DFT results

When KCo2Se2 (I4/mmm) is calculated with r2SCAN meta-GGA, the root-mean-square displacement of K along one axis at 298 K is 0.144 Å, the root-mean-square displacement of Co along one axis at 298 K is 0.105 Å and the root-mean-square displacement of Se along one axis at 298 K is 0.101 Å. When a (0 1 0)-oriented surface of AgOF (P$\bar{1}$, No. 2) (F-terminated, with Ag beneath) is calculated with r2SCAN meta-GGA, the site-projected magnetic moment of the outermost O atoms is 0.47 Bohr magnetons. We ran r2SCAN meta-GGA on Ba$_3$Rh$_2$Sn$_4$ (C2/m, No. 12) and found that its average QTAIM charge of Ba is 1.20 e, its average QTAIM charge of Rh is -0.91 e and its average QTAIM charge of Sn is -0.45 e. We ran r2SCAN+rVV10 on C7H4NO4Rh (P21/c) and found that its volume is 11.3 A^3/atom. When Mn3Ga2O8 (C2/m) (at 300 K) is calculated with r2SCAN+U, the median phonon group velocity (heat-carrying modes, minimum-κ direction) is 2.4 km s⁻¹ and the median relaxation time of heat-carrying phonons along the lowest-κ direction is 14 ps. When PdAuIn$_2$ (P$\bar{3}$m1, No. 164) (+3% equibiaxial strain in (0001)) is calculated with HSE06 hybrid DFT, the minimum optical phonon frequency ω$_{min}$ at the Γ point (imaginary modes negative) is 72.98 cm^-1. We ran DFT (PBEsol) on MgCd$_5$Te$_6$ (P3m1, No. 156) and found that its minimum optical phonon frequency ω$_{min}$ at the Γ point (imaginary modes negative) is 17.92 cm^-1, its isotropic average of the lattice thermal conductivity tensor at 300 K is 3.918 W/(m·K), its κ$_L$ perpendicular to c at 300 K is 4.223 W/(m·K) and its average κ$_L$ at 300 K (isotopically pure) is 3.974 W/(m·K). We ran r2SCAN meta-GGA on La$_2$Ni$_3$AuSi$_4$ (P$\bar{4}$m2, No. 115) and found that its n(Au 5d) per atom summed over filled states is 9.5, its E$_F$-referenced center of mass of the occupied Au 5d partial DOS is -5.70 eV, its n(Si 3p) per atom summed over filled states is 3.0 and its E$_F$-referenced center of mass of the occupied Si 3p partial DOS is -3.29 eV. We ran r2SCAN+rVV10 on C$_2$H$_2$N$_8$O$_3$Pb (C2/c, No. 15) and found that its mean on-site force constant Φ$_{ii}$ of Pb is 68 N/m, its mean on-site force constant Φ$_{ii}$ of C is 822 N/m, its mean on-site force constant Φ$_{ii}$ of O is 385 N/m, its mean on-site force constant Φ$_{ii}$ of N is 633 N/m and its mean on-site force constant Φ$_{ii}$ of H is 266 N/m. We ran r2SCAN meta-GGA on melt-quenched amorphous CoP (atomic ratio Co:P = 83:17) (remark: a learned potential made the glass) and found that its isochoric specific heat capacity from harmonic phonons at 500 K is 0.444 kJ/(kg K) and its isochoric specific heat capacity from harmonic phonons at 600 K is 0.449 kJ/(kg K). When VNiSi (Pnma, No. 62) is calculated with AM05, the N(E) within ~0.4 eV of E$_F$ is 0.800 states/eV per atom. When Ti2TeS2 (P21/m) is calculated with r2SCAN meta-GGA, the net magnetization is 0.00 Bohr magnetons per atom. When Cs$_4$Na$_4$PoTe$_3$ (I4mm, No. 107) is calculated with r2SCAN meta-GGA, the minimum optical phonon frequency ω$_{min}$ at the Γ point (imaginary modes negative) is 36.95 cm^-1. We ran r2SCAN+rVV10 on LiInHfBr$_6$ (P$\bar{3}$1c, No. 163) and found that its energy above the convex hull is 41 meV atom⁻¹, its cohesive energy E$_c$ is 3.62 eV per atom, its ρ is 4.56 g/cm3 and its formation energy with SOC is -1.412 eV per atom. We ran r2SCAN+U on CsCrTiF$_6$ (C2, No. 5) and found that its n(F 2p) per atom summed over filled states is 5.7 and its barycentre of the filled part of the F 2p band referenced to the valence band edge E$_v$ is -6.34 eV. When Nb2TaMo (C2/m) is calculated with PET-MAD-S 1.6 (machine-learned potential), the minimum optical phonon frequency ω$_{min}$ at the Γ point (imaginary modes negative) is 104.0 cm^-1. When Mo2Rh9Zn (P4/mmm) is calculated with r2SCAN meta-GGA (remark: metallic, and in good metals electrons carry most of the heat), the ratio of bulk modulus to shear modulus is 1.90, the longitudinal wave velocity is 6.18 km s⁻¹, the v$_t$ is 3.44 km s⁻¹, the average sound speed v$_{avg}$ is 3.83 km s⁻¹, the Debye temperature (Θ$_D$) is 474 K and the glass limit of κ$_{lat}$ is 1.3 W/(m·K). When Cu3O4 (P21/c) is calculated with r2SCAN+U, the shear modulus G is 49 GPa and the elastic modulus (E) is 126 GPa. We ran r2SCAN with HSE06 band edges on As on P's site in Ba3Si4P6 (P21/m) (site 2e at 0.1 0.25 0.41, in the growth that favours it most) and found that its defect formation energy at the valence band maximum (q = +2) is 0.83 eV, its defect formation energy at the valence band maximum (q = +1) is 0.36 eV and its defect formation energy at the valence band maximum (q = 0) is 0.00 eV. When C$_{10}$H$_8$N$_8$ (P$\bar{1}$, No. 2) is calculated with r2SCAN+rVV10 shifted to the HSE06 gap, the refractive index in the long-wavelength limit is 1.93, the electronic dielectric constant is 3.73, the n(589 nm) is 2.02, the zero-frequency electronic birefringence Δn(0) is 0.662, the optical birefringence at 589 nm is 0.804 and the reciprocal dispersive power is 12. We ran r2SCAN meta-GGA on PtPdV$_6$Si$_4$ (Pm, No. 6) (-3% strain along [010], no Poisson relaxation) and found that its average nearest-neighbor distance is 2.450 Å, its distance from palladium to the closest atom in its first coordination shell is 2.483 Å and its longest center-to-vertex distance in the Pd coordination polyhedron is 2.977 Å. When Ba$_5$Zn$_2$Sn (I4/mcm, No. 140) is calculated with r2SCAN meta-GGA, the DOS(E$_F$) is 0.67 per eV per atom. We ran r2SCAN meta-GGA on Sc4Co2CuGa (R-3m) and found that its ε″ (interband, 0.5 eV) is 55, its ε″ (interband, 0.75 eV) is 46, its ε″ (interband, 1 eV) is 26, its ε″ (interband, 1.25 eV) is 17, its ε″ (interband, 1.5 eV) is 10 and its ε″ (interband, 2 eV) is 17. We ran HISS on ZrCuAl (Imma, No. 74) and found that its bulk modulus B$_0$ is 124 GPa.